DFT results

Ti3VMo4Pd4 (space group P-1)
functional: r²SCAN
volume of the unit cell: 365.9 Å³
number of formula units Z: 2